Computed values

DFT (r2SCAN) run on MnAuAl2 [P4/mmm] finished: formation energy = -0.30 eV per atom
DFT (r2SCAN) run on Au2BaO2 [I41/amd] finished: energy above hull = 77 meV/atom, cohesive energy = 4.18 eV/atom, density = 9.77 g/cm³, formation energy with spin-orbit coupling = -1.263 eV/atom
r2SCAN+rVV10 with HSE06 band edges run on rhombohedral Bi2Se3(0001)/cubic Na2Se(111) interface finished: valence offset (film less substrate) = -0.667 eV, conduction offset (film less substrate) = -3.39 eV
DFT (r2SCAN) run on Ir3Rh2Fe3 [Pmmm] finished: elastic constant (C11) = 356 GPa, elastic constant (C12) = 186 GPa, elastic constant (C13) = 206 GPa, elastic constant (C22) = 370 GPa, elastic constant (C23) = 207 GPa, elastic constant (C33) = 377 GPa